At the DFT-r2SCAN level, triclinic Ca3Sr2Ba2 (No. 2) shows a magnetic moment of 0.00 μB/formula unit. At the DFT-r2SCAN level, cubic AuPtTi6 (No. 200) shows a magnetic moment of 0.00 μB/formula unit. At the DFT-r2SCAN level, rhombohedral Cd4La2Na2As2Se3S2 (No. 160) shows a magnetic moment of 0.00 μB/formula unit. At the DFT-r2SCAN level, V3B3C (Cmcm) shows a magnetic moment of 0.00 μB/formula unit. According to DFT-r2SCAN, orthorhombic Ni16V3Ti3Si7 (No. 42) has a magnetic moment of 1.63 μB/formula unit. According to DFT-HSE06, Li4(CN2)F2 (C2/m) has a magnetic moment of 0.00 μB/formula unit. According to r2SCAN+rVV10, monoclinic In2Na2SiS6 (No. 9) has a magnetic moment of 0.00 μB/formula unit. According to DFT-HSE06, hexagonal NiPt5 (No. 189) has a magnetic moment of 3.45 μB/formula unit.